Simulation summary

[hybrid DFT (HSE06)] Hg₂Cd₂Mg₂TeS₅ (C2), +1.5% uniaxial strain along [010]: min. optical phonon freq. at Γ (imag. as negative) = 23.94 cm^-1
[DFT (r2SCAN)] MgSr₂SbO₆ (Fm3̄m): g(EF) = 0.40 per eV per atom
[LDA+U] ordered Hg₀.₂Zn₀.₈S₀.₂Te₀.₈ (I4̄): electron effective mass m* = 0.09 m₀
[DFT (r2SCAN)] Ta₅Ge₃ (I4/mcm): average linear thermal expansion coefficient at 100 K = 5.4 ×10⁻⁶ K⁻¹, average linear thermal expansion coefficient at 200 K = 7.1 ×10⁻⁶ K⁻¹, average linear thermal expansion coefficient at 300 K = 7.6 ×10⁻⁶ K⁻¹, average linear thermal expansion coefficient at 400 K = 7.8 ×10⁻⁶ K⁻¹, average linear thermal expansion coefficient at 500 K = 7.9 ×10⁻⁶ K⁻¹, average linear thermal expansion coefficient at 700 K = 8.0 ×10⁻⁶ K⁻¹